| crystal | symmetry | functional | result |
|---|---|---|---|
| CrFeZnAl | P4mm | PBE+rVV10L | volume of the unit cell (Z = 1) 52.95 Å³ |
| CdPb$_{2}$As$_{2}$ | R-3m | r2SCAN+rVV10 | unit cell volume (hexagonal axes, Z = 6) 804.9 Å³ |
| RbGa$_{3}$S$_{5}$ | P2$_{1}$/c | r2SCAN+rVV10 | unit cell volume 888.1 Å³; number of atoms in the cell 36 |
| ordered Hf$_{0.5}$Zr$_{0.5}$C | P4/mmm | r2SCAN | cell volume V 51.12 Å³; number of atoms in the cell 4 |
| ScBr$_{2}$Cl | P1 | r2SCAN+D3(BJ) | unit cell volume (Z = 2) 231.4 Å³ |
| La7Mo7O30 | R-3 | r2SCAN+U | volume of the unit cell (hexagonal axes, Z = 3) 1737 Å³ |
| MgNiGa | Cmcm | r2SCAN | volume of the unit cell (Z = 8) 346.6 Å³ |
| rock-salt niobium nitride | - | PBEsol | volume of the unit cell 83.53 Å³; number of atoms in the cell 8; volume per atom 10.44 Å³ |
| LuWO$_{4}$Cl | P-1 | r2SCAN | cell volume (Z = 2) 235.6 Å³; volume per atom 16.83 Å³ |
| SrEuCu$_{2}$Se$_{2}$F$_{2}$ | P4mm | r2SCAN | conventional cell volume (Z = 1) 143.4 Å³; volume per atom 17.92 Å³ |
| Ag4Co3IrTe8 | R-3m | PBEsol | unit cell volume (hexagonal axes, Z = 3) 1183 Å³; volume per atom 24.66 Å³ |
| KHgTlSe | F-43m | r2SCAN+rVV10 | unit-cell volume 462.6 Å³; number of formula units Z 4 |